Computed values

DFT (r2SCAN) run on TbCuAs2 (P4/nmm, No. 129) finished: unit-cell volume = 149.8 Å³, number of formula units Z = 2